First-principles data

Crystal, Space group, Method, Mean Zn-site bond distance (CN = 6) [Å]
ZnSnS2, C2/m, r²SCAN, 2.659